Simulation summary

compound	symmetry	theory	remark	magnetic moment per formula unit [μB]
monoclinic CuWNO6	P21/c	r2SCAN+rVV10	-	0.25
cubic Mn3InC	Pm-3m	DFT-PBE	other calculations of this phase find no net moment	8.51
C-type lutetium disilicate	-	DFT-HSE06	-	0.00
cubic Ti4Nb4Mo4CoCu3	P-43m	optB88-vdW	doubtful: the smearing may have much effect on the result; another spin order may be lower	0.58
triclinic W4O13	P1	DFT-r2SCAN	-	0.00
orthorhombic Cs3LuAl2O6	Fdd2	DFT-HSE06	-	0.00
MnAu5Ag2	I4/mmm	DFT-PBEsol	other calculations of this phase find no net moment	4.34
triclinic Li2Si6O13	P-1	DFT-r2SCAN	-	0.00
tetragonal NdAsTe	I4/mmm	DFT-PBE	4f moments left out	0.00
hexagonal Hf5Si3N	P63/mcm	DFT-r2SCAN	-	0.00
V20Si4C7P	Cmm2	DFT-r2SCAN	-	0.00
cubic MnIrCoSn	F-43m	SOGGA	-	5.01